{"compound": "Zn2VO3(PO4)", "space_group": "Cm", "method": "r2SCAN", "formation energy [eV per atom]": -2.21}
{"compound": "Y2Pt4In3", "space_group": "P-3m1", "method": "r2SCAN", "formation energy [eV per atom]": -0.88}
{"compound": "TaNb", "space_group": "Cmme", "method": "PBEsol", "formation energy [eV per atom]": 0.00}
{"compound": "CuLu3Sb2Te2", "space_group": "P-4m2", "method": "SOGGA", "formation energy [eV per atom]": -0.41}
{"compound": "CdAg5", "space_group": "F-43m", "method": "MACE-MPA-0 (machine-learned potential)", "formation energy [eV per atom]": 0.09}
{"compound": "K2NiF4-type calcium orthogermanate", "space_group": "I4/mmm", "method": "r²SCAN0", "formation energy [eV per atom]": -2.73}
{"compound": "Na3AgCl6", "space_group": "P21/c", "method": "r²SCAN+rVV10", "formation energy [eV per atom]": -1.42}
{"compound": "Fe3AlN4", "space_group": "P-43m", "method": "r2SCAN", "formation energy [eV per atom]": -0.46}